First-principles data

Formula, Space group, Case, Method, Remark, Result, experiment
MgScAlSe4, Imma, -, r²SCAN, -, mass density 4.20 g/cm³; decomposition energy (negative if stable) 43 meV atom⁻¹; E_coh per atom 4.24 eV atom⁻¹, -
TlBiSe2, R-3m, -, r²SCAN+rVV10, -, mass density 8.05 g/cm³; decomposition energy (negative if stable) -48 meV atom⁻¹; E_coh per atom 3.08 eV atom⁻¹, -
Co1 Hf1 O8 Sr4, No. 65, -, r²SCAN+U, -, mass density 6.19 g/cm³, -
K1 Nb1 S2, No. 194, -, r²SCAN, -, mass density 4.05 g/cm³; decomposition energy (negative if stable) -9 meV atom⁻¹; E_coh per atom 4.70 eV atom⁻¹, -
Ga2 Ge1 Sc5, No. 140, -, r²SCAN, -, mass density 4.44 g/cm³, -
post-spinel manganomanganic oxide, -, -, r²SCAN+U, -, mass density 5.32 g/cm³; decomposition energy (negative if stable) 42 meV atom⁻¹, "Mn3O4 (hausmannite, I41/amd): density = 4.873 g/cm³ (293 K, X-ray density)"
Al3 C3 Y1, No. 194, -, r²SCAN, -, mass density 3.91 g/cm³; decomposition energy (negative if stable) -79 meV atom⁻¹; E_coh per atom 5.82 eV atom⁻¹, -
Ge1 S1 Sb1, No. 12, -, rev-vdW-DF2, -, mass density 4.62 g/cm³; decomposition energy (negative if stable) 113 meV atom⁻¹, -
Ba1 La1 O2, No. 6, -, r²SCAN, -, mass density 5.66 g/cm³; decomposition energy (negative if stable) 46 meV atom⁻¹; E_coh per atom 5.87 eV atom⁻¹; density of states at the Fermi level 0.08 per eV per atom, -
non-crystalline Sn₀.₅Zn₀.₃₄Al₀.₁₆O₁.₅₈, -, -, r²SCAN+rVV10, a learned potential made the glass, ρ 5.91 g/cm³, -
non-crystalline Nb₀.₅₈Zr₀.₁₈Te₀.₂₄O₂.₂₉, -, -, r²SCAN+rVV10, a learned potential made the glass, ρ 4.861 g/cm³; E 72.907 GPa; cation coordination number (mean) 5.376; avg. bond length 1.997 Å; formation energy per atom -2.593 eV atom⁻¹, -
Ba6 F34 Mg11, No. 2, -, r²SCAN, -, mass density 4.30 g/cm³; decomposition energy (negative if stable) 2 meV atom⁻¹; E_coh per atom 5.16 eV atom⁻¹, -
Cs1 Ge1 S5 Ta1, No. 2, -, r²SCAN+rVV10, -, mass density 4.38 g/cm³; decomposition energy (negative if stable) -21 meV atom⁻¹; E_coh per atom 4.60 eV atom⁻¹, "density = 4.363 g/cm³ (triclinic, calculated from X-ray cell)"
Li1 O6 Si2 V1, No. 15, -, r²SCAN+U+rVV10, -, mass density 3.39 g/cm³; decomposition energy (negative if stable) -22 meV atom⁻¹, -
Cl1 F1 O6 Sc2 Se2, No. 6, -, r²SCAN, -, mass density 3.294 g/cm³; average nearest-neighbour interatomic distance 1.827 Å; lattice parameter along the a axis 4.927 Å; length of lattice vector b 6.613 Å; c 6.216 Å; conventional-cell β 97.50 °, -
non-crystalline Ta₀.₅₇Hf₀.₄₃O₂.₂₈₅, -, -, r²SCAN+rVV10, a learned potential made the glass, ρ 8.219 g/cm³; E 114.504 GPa; cation coordination number (mean) 5.951; avg. bond length 2.024 Å; formation energy per atom -3.297 eV atom⁻¹, -
BaAc5Sb2TeS3, P4/mmm, no spin, r²SCAN+rVV10, -, mass density 7.08 g/cm³; E_coh per atom 5.16 eV atom⁻¹; density of states at the Fermi level 0.371 per eV per atom, -
Li1 Ni3 Sc4, No. 139, -, r²SCAN, -, mass density 4.63 g/cm³; decomposition energy (negative if stable) 41 meV atom⁻¹; E_coh per atom 4.27 eV atom⁻¹; density of states at the Fermi level 0.67 per eV per atom, -
amorphous Zr53La47 oxide, -, -, r²SCAN+rVV10, a learned potential made the glass, ρ 5.76 g/cm³, -
non-crystalline Hf₀.₅₈Al₀.₄₂O₁.₇₉, -, -, r²SCAN+rVV10, a learned potential made the glass, ρ 7.51 g/cm³, -
Ba2 Bi1 La1 O6, No. 14, -, r²SCAN, -, mass density 7.00 g/cm³; decomposition energy (negative if stable) -66 meV atom⁻¹; E_coh per atom 5.32 eV atom⁻¹, -
a-W₀.₇₉Si₀.₂₁, -, -, r²SCAN, a learned potential made the glass; some cells are partly ordered, ρ 16.2 g/cm³, -
PdTe2, P-3m1, no spin, r²SCAN+rVV10, -, mass density 8.18 g/cm³; E_coh per atom 3.50 eV atom⁻¹; density of states at the Fermi level 0.473 per eV per atom, "PdTe2 (CdI2 type, P-3m1): density = 8.29 g/cm³ (polycrystal)"
B2 Fe1 O6 Ti1, No. 71, -, r²SCAN+U, -, mass density 3.71 g/cm³; decomposition energy (negative if stable) 145 meV atom⁻¹, -